Computed values

Compound  Symmetry  System  Method  Result
Ti5Al11  P4mm, no. 99  +1.2% uniaxial strain along [110]  DFT (r2SCAN)  volume 15.8 Å³/atom
Sc2InP  P63/mmc  (10-10) surface  DFT (r2SCAN)  work function Φ 3.53 eV